Task: estimate the r2SCAN+U result for beta-sodium manganese(III) oxide.
Answer: magnetic moment per atom 0.00 Bohr magnetons per atom